First-principles data

| crystal | symmetry | system | theory | calculated band gap Eg [eV] |
|---|---|---|---|---|
| Mn₄O₅(OH)₃ | Cm, no. 8 | - | r2SCANh | 1.38 |
| ScNbGe | - | thin film exposing the (001) face, about 7 Å thick (on the ordered crystal's own axes), with La for the outermost Sc | HSE06 | 0.00 |
| Ba₂ZnPuS₅ | Cmc2₁, no. 36 | - | HSE06 | 1.40 |
| BaAu6Si | R-3m | - | HSE06 | 0.00 |